First-principles data

[HSE06] monoclinic K₃TiS₃ [C2/m, monoclinic]: calculated bandgap = 1.6 eV
[r2SCAN] PtInSb [P4/nmm]: Pt–Sb nearest-neighbor distance = 2.80 Å, Pt–In nearest-neighbor distance = 2.81 Å
[r2SCAN] Pb2HfTiO6 [Imm2], at 12 GPa: min. optical phonon freq. at Γ (imag. as negative) = 39.91 cm-1
[r2SCAN] hexagonal Pd₆BeSb₂ [P-62m, hexagonal]: density of states at the Fermi level with spin-orbit coupling = 0.26 per eV per atom
[r2SCAN] Cr3Si-type Nb₃Pt: G-modulus = 87 GPa, E = 231 GPa
[AM05] trigonal SrCaNI [P-3m1, trigonal], -1.5% biaxial strain in the (0001) plane: strain energy E_s = 4.163 meV per atom, mean in-plane stress σ_∥ (positive = tensile) = -1.877 GPa
[r2SCAN] orthorhombic CaAuZn [Pnma, orthorhombic]: Fermi-level DOS projected onto Ca 3d orbitals (per eV per Ca atom) = 0.53, Fermi-level DOS projected onto Au 5d orbitals (per eV per Au atom) = 0.053, Fermi-level DOS projected onto Zn 3d orbitals (per eV per Zn atom) = 0.005
[r2SCAN] MoMnPt14 [P4/mmm]: Bader volume averaged over Mo sites = 11.9 Å³, Bader volume averaged over Mn sites = 9.4 Å³, Bader volume averaged over Pt sites = 15.8 Å³